Simulation summary

## Ba2RuAlO6 (Fm-3m)
r2SCAN+SOC results
remark: not the ground state
largest local spin magnetic moment μ_spin: 1.903 μ_B
largest orbital moment magnitude on any atom: 0.022 μ_B

## Ba2TiSi2O8 (No. 100), Ba 3d5/2 XPS peak
HSE06 results
electron binding energy with the valence band edge E_v taken as zero: 773.11 eV

## hexagonal Pd2Ge (No. 189), +2% biaxial strain in the (0001) plane
PBEsol results
remark: without LO-TO splitting
highest optical phonon frequency at Γ: 234 cm⁻¹

## SrMg7Ag5 (Imm2)
r²SCAN results
interband part of Im ε(ω) at a photon energy of 0.5 eV: 138
interband part of Im ε(ω) at a photon energy of 0.75 eV: 62
interband part of Im ε(ω) at a photon energy of 1 eV: 34
interband part of Im ε(ω) at a photon energy of 1.25 eV: 17
interband part of Im ε(ω) at a photon energy of 1.5 eV: 11
interband part of Im ε(ω) at a photon energy of 2 eV: 5.6

## K3TcO4 (No. 31)
r²SCAN results
m_h* along a: 4.8 m_0
c-axis hole mass m_h,c: 4.9 m_0
hole effective mass along [010]: 9.5 m_0

## dreyerite (BiVO4), native vanadium interstitial
r2SCAN with HSE06 band edges results
remark: further charges may be stable
ZPL of the conduction-band-to-defect transition (initial charge state +4): 1.99 eV
reorganization energy for electron capture by the q = +4 defect: 0.71 eV
mean phonon energy of the q → q − 1 electron-capture transition with q = +4: 75 meV
S (Huang–Rhys, lower bound) for e⁻ capture at q = +4: 9.5
luminescence band maximum for radiative capture of an electron by the defect with charge +4: 1.28 eV

## TaV2N (No. 12)
HISS results
computed band-gap energy: 0.00 eV

## Ba3FeS5 (No. 62)
r2SCAN+rVV10 results
barium 5p occupation number per atom: 6.0
centroid of the occupied Ba 5p PDOS (E_F = 0): -12.25 eV
iron 3d occupation number per atom: 6.3
centroid of the occupied Fe 3d PDOS (E_F = 0): -3.90 eV
sulfur 3p occupation number per atom: 5.1
centroid of the occupied S 3p PDOS (E_F = 0): -2.04 eV